First-principles data

Calculations on MgNiRh2 (P4/mmm) with r²SCAN yield a bulk modulus of 175 GPa.

With GGA-PBEsol, we obtain for NbPt (P4/mmm) a bulk modulus of 256 GPa.

With GGA-PBEsol, we obtain for tricalcium silicate (I4/mcm) a bulk modulus of 104 GPa.

Calculations on NiNbVO6 (C2/m) with r²SCAN yield a bulk modulus of 150 GPa.